DFT results

Task: estimate the DFT-PBEsol result for rhombohedral Ga3Al2N4P (R3m).
Answer: lowest optical-branch frequency at the BZ center (negative for an imaginary mode) 63.77 cm⁻¹

Task: estimate the r2SCAN+D3(BJ)-ATM result for monoclinic Mg2CdZnO4 (Cm).
Answer: lowest optical-branch frequency at the BZ center (negative for an imaginary mode) 72.97 cm⁻¹, average high-frequency dielectric constant 3.642 and n_∞ (orientational average) 1.908

Task: estimate the SevenNet-0+D3(BJ) (machine-learned potential) result for tetragonal Ag2Bi2O2SSe (P4mm).
Answer: lowest optical-branch frequency at the BZ center (negative for an imaginary mode) 35.95 cm⁻¹

Task: estimate the PET-OMat-S (machine-learned potential) result for rhombohedral Sr2Au3Pb (R-3m) (at the lattice parameters of Sr2Au3Ge).
Answer: lowest optical-branch frequency at the BZ center (negative for an imaginary mode) 33.59 cm⁻¹

Task: estimate the MACE-MPA-0 (machine-learned potential) result for monoclinic Hf3SnSe8 (P2).
Answer: lowest optical-branch frequency at the BZ center (negative for an imaginary mode) 32.21 cm⁻¹

Task: estimate the hybrid DFT (HSE06) result for cubic Y3SiC (Pm-3m).
Answer: lowest optical-branch frequency at the BZ center (negative for an imaginary mode) 122.7 cm⁻¹

Task: estimate the hybrid DFT (HSE06) result for triclinic CsRbHOCl (P1) (biaxially strained by +1.5% in the (001) plane).
Answer: lowest optical-branch frequency at the BZ center (negative for an imaginary mode) 33.71 cm⁻¹

Q: What does PET-MAD-S 1.6 (machine-learned potential) give for tetragonal AuPd (I41/amd)?
A: The lowest optical-branch frequency at the BZ center (negative for an imaginary mode) is 106.1 cm⁻¹.

Task: estimate the DFT (r2SCAN) result for orthorhombic La3AsS2 (Immm).
Answer: lowest optical-branch frequency at the BZ center (negative for an imaginary mode) 92.88 cm⁻¹

Q: What does DFT (r2SCAN) give for monoclinic ZrMo2O8 (C2/c) (+2% strain along [100], no Poisson relaxation)?
A: The lowest optical-branch frequency at the BZ center (negative for an imaginary mode) is 64.74 cm⁻¹, the average high-frequency dielectric constant is 4.537 and the n_∞ (orientational average) is 2.130.

Q: What does PET-OMAD-S+D3(BJ) (machine-learned potential) give for rhombohedral Cu3VSe3Te (R3m)?
A: The lowest optical-branch frequency at the BZ center (negative for an imaginary mode) is 62.54 cm⁻¹, the average κ_L at 300 K is 5.834 W m⁻¹ K⁻¹, the lattice thermal conductivity κ_⊥ (normal to c) at 300 K is 5.719 W m⁻¹ K⁻¹, the lattice thermal conductivity κ_L along c at 300 K is 6.063 W m⁻¹ K⁻¹ and the κ_l,avg (300 K, no isotope scattering) is 5.936 W m⁻¹ K⁻¹.

Task: estimate the DFT-PBEsol result for Hf2WAg (P4/mmm).
Answer: lowest optical-branch frequency at the BZ center (negative for an imaginary mode) 94.15 cm⁻¹, phonon-induced electrical resistivity parallel to the basal plane at 300 K 24.25 μΩ cm, e-ph resistivity at 300 K (I ∥ c) 20.58 μΩ cm, e-ph coupling constant 0.492 and electron mean free path λ (300 K) 5.065 nm

Task: estimate the r2SCAN+D3(BJ) result for monoclinic Nb2CP2 (C2/m).
Answer: lowest optical-branch frequency at the BZ center (negative for an imaginary mode) 132.7 cm⁻¹

Task: estimate the DFT (r2SCAN) result for trigonal In4P2AsSb (P3m1) (biaxially strained by -3% in the (0001) plane).
Answer: lowest optical-branch frequency at the BZ center (negative for an imaginary mode) 29.62 cm⁻¹

Task: estimate the HSE12 result for IrPd (P-6m2).
Answer: lowest optical-branch frequency at the BZ center (negative for an imaginary mode) 81.89 cm⁻¹

Task: estimate the HISS result for rhombohedral Ti3Mo2 (R-3m) ((0001)-plane biaxial strain: +2%, cell clamped out of plane).
Answer: lowest optical-branch frequency at the BZ center (negative for an imaginary mode) 107.0 cm⁻¹